Calculated properties

Task: estimate the DFT-r2SCAN result for MnNi5 (P-62m).
Answer: Drude plasma energy ħΩ_p 4.81 eV, vF,rms 3.37 ×10⁵ m/s, product of resistivity and mean free path 10.9 ×10⁻¹⁶ Ω m², lowest free-carrier plasma energy 4.14 eV, ħω_p (max) 5.11 eV and best-axis ρλ 10.1 ×10⁻¹⁶ Ω m²

Q: What does r2SCAN+rVV10 give for RaCuCmS3 (No. 63)?
A: The electron effective mass m* is 0.59 m0.

Q: What does DFT-HSE06 give for a Sc2ZnAl2(100) slab (No. 127) (9.8 Å film) (remark: doubtful: it includes the strain energy of another functional's geometry)?
A: The surface energy per unit area is 1.59 J m⁻².

Task: estimate the OFR2 result for RuNi3 (No. 221).
Answer: ΔHf 0.16 eV/atom